Calculated properties

Within DFT (r2SCAN), CuBSeS [I212121] (remark: signs depend on the cell's orientation) is found to have a lattice contribution to the linear electro-optic coefficient r$_{41}$ of 0.34 pm/V, a lattice contribution to the linear electro-optic coefficient r$_{52}$ of -0.08 pm/V and a lattice contribution to the linear electro-optic coefficient r$_{63}$ of -0.21 pm/V.
HfO$_2$(100) [P4$_2$/nmc] covered by SiO$_2$(100) [P4$_1$2$_1$2], fit 2 was studied in r²SCAN+rVV10, where its shortest interfacial contact distance equals 1.62 angstrom.
Within hybrid DFT (HSE06), KNa$_2$IrO$_4$ [I$\bar{4}$] is found to have a maximum absolute site-projected moment within Ir spheres of 0.69 μ_B and a maximum absolute site-projected moment within O spheres of 0.22 μ_B.
Within mBJ, RbKH$_2$S$_2$O$_6$ [P1] is found to have a computed smallest direct gap of 7.236 eV.
Within DFT (r2SCAN), Y5RhIn4 [P4/mmm] is found to have a relative change in magnetic moment per unit volumetric strain, (dM/M)/(dV/V) of 0.93 and a K of 68.2 GPa.
TaFePd$_6$ [P4/mmm] was studied in DFT (r2SCAN), where its Wulff-averaged surface energy equals 1.85 J m⁻², its equilibrium crystal shape (ECS) flatness equals 1.15, its elongation of the equilibrium crystal shape equals 1 and its E$_{form}$ (5 nm NP) equals -0.102 eV atom⁻¹.
Within DFT (r2SCAN), CaCrOS [Cmc2$_1$] is found to have a mean density of states in a window of roughly ±0.4 eV centred on E$_F$ of 0.457 states/eV per atom and a largest on-site spin moment of 2.882 μ_B.
Within r²SCAN+rVV10 with independent particles and HSE06's gap, at long wavelengths, Ge$_7$As$_7$P$_{24}$ [P$\bar{1}$] (gap: HSE06, wavelength: 589, thickness: 500) is found to have a zero-frequency IPA refractive index n(0) of 3.46 and an independent-particle birefringence Δn in the long-wavelength limit of 0.397.
Rh$_2$PdSn [Fm$\bar{3}$m] was studied in DFT (r2SCAN), where its average spin moment m$_s$ per Rh site including the moments it induces equals 0.37 μ_B.
Within HSE06 with spin–orbit coupling, n-type carriers in BaSrCaMgSi$_2$O$_8$ [P3m1] is found to have a peak τ-scaled power factor σS²/τ at 300 K of 3.0 ×10¹⁰ W/(m K² s), a peak τ-scaled power factor σS²/τ at 600 K of 9.8 ×10¹⁰ W/(m K² s) and a peak τ-scaled power factor σS²/τ at 900 K of 18 ×10¹⁰ W/(m K² s).
Sb$_2$SiSe$_7$ [P2$_1$] was studied in r²SCAN+rVV10, where its magnetic moment per atom equals 0.00 μ_B/atom.
Within DFT (r2SCAN), LaYRhGa [Amm2] is found to have a mean interband ε″ (800–2500 nm) of 28.
BaSrBr$_4$ [R$\bar{3}$m] was studied in r²SCAN+rVV10, where its splitting of the top two valence bands equals 0.19 eV.
IrGa$_2$ [Fm$\bar{3}$m] was studied in DFT (r2SCAN), where its average nearest-neighbor distance equals 2.545 angstrom, its unit cell dimension a equals 5.878 angstrom and its Ga-site bond length averaged over the 4 nearest neighbours equals 2.545 angstrom.
HgC4N2H4Cl2 [C2/m] was studied in r²SCAN+rVV10, where its average Bader volume of Hg equals 19.2 Å3, its average Bader volume of C equals 9.6 Å3, its average Bader volume of N equals 13.5 Å3, its average Bader volume of H equals 5.6 Å3 and its average Bader volume of Cl equals 30.1 Å3.
Within r²SCAN+rVV10, Ba$_2$MgWO$_6$(111) [Fm$\bar{3}$m] covered by ZnGeN$_2$(010) [Pna2$_1$] is found to have a work of separation W$_{sep}$ of 1.34 J m⁻², a shortest interfacial contact distance of 1.88 angstrom and a potential step due to the interface dipole of 3.30 eV.
Within DFT (PBEsol), ScGa$_4$AlN$_6$ [P3m1] is found to have a m$_e$* of 0.23 m₀.
Within DFT (r2SCAN), La$_2$NiRu [P2$_1$/m] is found to have a reflectivity at 450 nm of 58 %, a reflectivity at 550 nm of 61 %, a reflectivity at 633 nm of 62 % and a reflectivity at 650 nm of 62 %.
Ir5Pt [Cmmm] was studied in DFT (PBEsol), where its cell volume per atom equals 14.2 Å³ per atom.
Within a hydrogen-like model (on r²SCAN+rVV10's band mass), Cu$_\text{i}$ in InSiAs [Imm2] (remark: a hydrogen-like estimate) is found to have a donor level below the CBM of 0.02 eV and an energy separation between the deepest defect level and the nearest band edge of 0.02 eV.
Zr$_2$Te$_3$SeCl$_4$ [Cm] (sheared by +4.5% between the [100] and [010] axes) was studied in hybrid DFT (HSE06), where its average nearest-neighbor distance equals 2.565 angstrom, its minimum distance from Se to its nearest neighbors equals 2.501 angstrom and its longest Se bond length in the first coordination shell equals 3.127 angstrom.
Within r²SCAN+U, AgFeO$_2$ [C2/c] is found to have an rms atomic displacement of silver per Cartesian direction at 298 K of 0.115 angstrom, an rms atomic displacement of iron per Cartesian direction at 298 K of 0.076 angstrom and an rms atomic displacement of oxygen per Cartesian direction at 298 K of 0.080 angstrom.
CuGaSn [F$\bar{4}$3m] was studied in DFT (r2SCAN), where its nearest-neighbour Cu–Ga distance equals 2.64 angstrom and its nearest-neighbour Cu–Sn distance equals 2.64 angstrom.
Within SevenNet-0 (machine-learned potential), InAlSe$_2$ [R$\bar{3}$m] is found to have a cell volume per atom of 23.7 Å³ per atom.
Ag$_3$Pd [Pm$\bar{3}$m] was studied in r²SCAN+D3(BJ), where its cell volume per atom equals 16.2 Å³ per atom.
Within r²SCAN+rVV10, Ca5GeBi2 [Pnma] is found to have a ΔE$_{hull}$ of 0.0 meV/atom, an atomization energy per atom of 3.50 eV atom⁻¹, a mass per unit volume of 4.64 g/cc and a formation energy per atom including spin-orbit coupling of -0.954 eV atom⁻¹.
Co$_\text{Sn}$ in Ag$_2$BeSnS$_4$ [I$\bar{4}$] (growth conditions giving the lowest defect formation energy) was studied in r²SCAN with HSE06 band edges, where its formation energy with the Fermi level at midgap equals 1.17 eV.
LaCoNiAs2 [I-4m2] (-1% uniaxial strain along [001]) was studied in hybrid DFT (HSE06) (remark: doubtful; without LO-TO splitting), where its highest optical phonon frequency at Γ equals 221 1/cm.
Within DFT (r2SCAN), monoclinic V$_6$C$_5$ [C2/m] is found to have a wavenumber of the lowest-lying optical phonon at the Brillouin zone centre (negative if imaginary) of 231.6 1/cm.
Ti$_2$TaSe$_2$Te$_4$ [P3m1] was studied in rVV10, where its mean density of states in a window of roughly ±0.2 eV centred on E$_F$ equals 0.808 states/eV per atom.
Within EAM (force field), TiAl$_8$ [I4/mmm] (remark: without LO-TO splitting) is found to have a highest optical phonon frequency at Γ of 323 1/cm.
a (31$\bar{2}$)-oriented Ti$_{15}$IrO$_{32}$ surface [C2] (on: cation) was studied in r²SCAN+U, where its ΔE$_{ads}$(CO) at a metal/metalloid cation site equals -2.41 eV, its ΔE$_{ads}$(H$_2$O) at a metal/metalloid cation site equals -1.53 eV and its adsorption energy difference (CO minus H$_2$O) at a metal or metalloid cation site equals -0.88 eV.